DFT results

Task: estimate the r2SCAN+rVV10 result for a RuAl(110)/Te2O5(001) junction (remark: this method failed a lab check: work of separation).
Answer: work of separation 1.90 J/m²

Q: What does r2SCAN+rVV10 give for an YPd3(111)/rhombohedral MoS2(0001) junction (remark: this method failed a lab check: work of separation)?
A: The work of separation is 1.32 J/m².

Task: estimate the r2SCAN+rVV10 result for a Pt(111)/NdGa2(0001) junction.
Answer: work of separation 4.25 J/m², shortest distance across 2.73 Å and contact potential 2.29 eV

Task: estimate the r2SCAN+rVV10 result for a hexagonal NbN(10-10)/Ag(100) junction.
Answer: work of separation 1.79 J/m², shortest distance across 2.27 Å and contact potential 1.39 eV